Simulation summary

We ran r2SCAN+rVV10 on Fm-3m ZrO2(111) on Imma Zn2SnO4(101) [spinel (111)] and found that its work of separation is 0.88 J/m², its shortest distance across is 1.86 Å and its interface dipole is -0.71 eV.
When a film of InGaO$_3$(0001) [P6$_3$/mmc] on YOF(0001) [R$\bar{3}$m] is calculated with r2SCAN+rVV10, the work of separation is 0.992 J/m², the shortest distance across is 1.85 Å and the interface dipole is -0.0448 eV.
We ran r2SCAN+rVV10 on a film of GaGeTe(0001) [R$\bar{3}$m] on Cs$_2$Se$_3$(110) [Cmc2$_1$] and found that its work of separation is 0.216 J/m², its shortest distance across is 3.40 Å and its interface dipole is 0.464 eV.
When a film of NbRuSb(110) [F$\bar{4}$3m] on Si$_3$Ge(112) [P$\bar{4}$m2] [diamond structure (110)] is calculated with r2SCAN+rVV10, the work of separation is 2.52 J/m², the shortest distance across is 2.45 Å and the interface dipole is -1.02 eV.
When a film of NaBr(100) [Fm$\bar{3}$m] on ZnIn$_2$Se$_4$(100) [I$\bar{4}$] is calculated with r2SCAN+rVV10, the work of separation is 0.163 J/m², the shortest distance across is 3.11 Å and the interface dipole is -0.0410 eV.
When a film of PtSi(100) [Pnma] on Ti$_2$AlC(0001) [P6$_3$/mmc] is calculated with r2SCAN+rVV10, the work of separation is 4.39 J/m², the shortest distance across is 2.39 Å and the contact potential is 0.32 eV.
We ran r2SCAN+rVV10 on Fm-3m K2PtCl6(110) on F-43m ZnSe(110) and found that its work of separation is 0.11 J/m², its shortest distance across is 2.68 Å and its interface dipole is -0.58 eV.
When a film of TmMg(100) [Pm$\bar{3}$m] on YPt$_3$(100) [Pm$\bar{3}$m] is calculated with r2SCAN+rVV10, the work of separation is 5.44 J/m², the shortest distance across is 2.52 Å and the contact potential is -2.12 eV.
When a film of NaBr(100) [Fm$\bar{3}$m] on GaN(110) [F$\bar{4}$3m] is calculated with r2SCAN+rVV10, the work of separation is 0.38 J/m², the shortest distance across is 2.50 Å and the interface dipole is -0.56 eV.
When a film of Mo$_3$B$_2$(110) [P4/mbm] on TiSi$_2$(010) [Fddd] is calculated with r2SCAN+rVV10, the work of separation is 4.16 J/m², the shortest distance across is 2.05 Å and the contact potential is 0.666 eV.
When a film of WP$_2$(010) [Cmc2$_1$] on PdCu$_3$(100) [Pm$\bar{3}$m] is calculated with r2SCAN+rVV10, the work of separation is 2.56 J/m², the shortest distance across is 2.17 Å and the contact potential is 0.105 eV.
We ran r2SCAN+rVV10 on a film of CaZrO$_3$(010) [Pnma] on FeP$_2$(101) [Pnnm] and found that its work of separation is 1.71 J/m², its shortest distance across is 1.70 Å and its interface dipole is -1.33 eV.
We ran r2SCAN+rVV10 on I-42d ZnGeP2(100) on Pnma CaMnO3(010) and found that its work of separation is 1.78 J/m², its shortest distance across is 1.86 Å and its interface dipole is -1.88 eV.
When the TiAl(101)–YAlO$_3$(100) interface is calculated with r2SCAN+rVV10 (remark: this method failed a lab check: a work of adhesion's change between two substrates), the work of separation is 1.95 J/m², the work of adhesion (at most twice the metal's surface energy) is 1.95 J/m² and the contact angle is 93 degrees.
When a film of WSe$_2$(0001) [P6$_3$/mmc] on BeS(111)B [F$\bar{4}$3m] is calculated with r2SCAN+rVV10, the work of separation is 0.483 J/m², the shortest distance across is 2.31 Å and the interface dipole is -0.960 eV.
We ran r2SCAN+rVV10 on P63/mmc NiAs(10-10) on Fm-3m BaS(100) (remark: this method failed a lab check: work of separation) and found that its work of separation is 0.503 J/m².
We ran r2SCAN+rVV10 on the NiAl(110)–Nb-ended Nb$_2$AlC(0001) interface and found that its work of separation is 4.37 J/m², its work of adhesion (at most twice the metal's surface energy) is 4.00 J/m², its contact angle is 0 degrees and its spacing is 2.22 Å.
We ran r2SCAN+rVV10 on a film of PrMg(111) [Pm$\bar{3}$m] on Al(111) [Fm$\bar{3}$m], coincidence cell 4 and found that its work of separation is 1.99 J/m², its shortest distance across is 2.76 Å and its contact potential is -1.52 eV.
When a film of Th(111) [Fm$\bar{3}$m] on MgGeAs$_2$(100) [I$\bar{4}$2d] is calculated with r2SCAN+rVV10 (remark: this method failed a lab check: work of separation), the work of separation is 2.34 J/m².
We ran r2SCAN+rVV10 on a film of TaB$_2$(10$\bar{1}$1) [P6/mmm] on Ba$_3$In$_2$O$_6$(001) [I4/mmm] (remark: this method failed a lab check: work of separation) and found that its work of separation is 1.11 J/m².
When Pm-3m ScPt(111) on Fm-3m ThO2(111) is calculated with r2SCAN+rVV10 (remark: this method failed a lab check: work of separation), the work of separation is 1.42 J/m².
When a film of CuAu$_3$(111) [Pm$\bar{3}$m] on Ge$_4$As$_2$Te$_7$(0001) [R$\bar{3}$m] is calculated with r2SCAN+rVV10 (remark: this method failed a lab check: work of separation), the work of separation is 0.84 J/m².
We ran r2SCAN+rVV10 on the Au(111)–WO$_3$($\bar{1}$01) interface (remark: this method failed a lab check: a work of adhesion's change between two substrates) and found that its work of separation is 0.390 J/m², its work of adhesion (at most twice the metal's surface energy) is 0.390 J/m² and its contact angle is 133 degrees.
We ran r2SCAN+rVV10 on P42/mnm MgF2(101) on F-43m CdSe(110), fit 2 and found that its work of separation is 0.281 J/m², its shortest distance across is 2.40 Å and its interface dipole is -0.116 eV.